| compound | space group | functional | result |
|---|---|---|---|
| Rb5(HF2)F4·2H2O | Pccn, #56 | HSE06 | computed least direct gap 7.53 eV; computed band gap with spin-orbit coupling 7.53 eV |
| Rb2MgSe2 | Ibam, #72 | r2SCAN+rVV10 | nearest neighbours (Mg–Se) 2.58 Å; nearest neighbours (Rb–Se) 3.42 Å |
| NaSbBr2Cl4 | P42/m, #84 | r2SCAN+rVV10 | distance to the next valence band 0.00 eV |
| LaSc2Ga2 | I4/mmm, #139 | r2SCAN | net magnetic moment 0.00 μB per atom |
| Ag8Se2S | Cm, #8 | r2SCAN + SOC | r2SCAN gap with the coupling 0.22 eV |
| Sc3As2Te | P63/mmc, #194 | r2SCAN | reflectance (450 nm) 38 %; reflectance (550 nm) 34 %; reflectance (633 nm) 33 %; reflectance (650 nm) 33 % |
| AgBi2CuO2Se2 | P-4m2, #115 | r2SCAN | mean electron effective mass 0.23 electron masses |
| La2Cu3Zn5 | Ibam, #72 | r2SCAN | resistivity times mean free path along worst axis 31.5 ×10⁻¹⁶ Ω m² |